DFT results

IrAl3 in Pnma by WC -> density of states N(E) averaged over approximately E_F ± 0.4 eV 0.261 states/eV per atom